Simulation summary

[r2SCAN] Sc3SbO6 in R-3, No. 148: unit cell volume (hexagonal axes) = 773.4 Å³, number of atoms in the cell = 60, volume per atom = 12.89 Å³
[r2SCAN+rVV10] emplectite (CuBiS2): conventional cell volume (16 atoms) = 345.3 Å³